Computed values

F_i at the TiC(111)/4H-SiC(000-1) interface, 3.05×10¹⁴/cm² by DFT-HSE06 (remark: a lone dopant may differ; an idealized interface; the same calculation in r2SCAN failed its lab check on Si and Ge) => shift of the electron barrier (doped less clean) 0.75 eV
As substituting for Si at the C49-TiSi$_{2}$(010)/Si(001) interface, 1.69×10¹⁴/cm² by DFT-r2SCAN (remark: an idealized interface; this method failed its lab check) => shift of the electron barrier (doped less clean) 0.07 eV
N in place of Si at the interface of CoSi2(001) on Si(001), sevenfold, 1.69×10¹⁴ per cm² by DFT-r2SCAN (remark: another sort of site lies lower; a lone dopant may differ; an idealized interface; this method failed its lab check) => shift of the electron barrier (doped less clean) -0.01 eV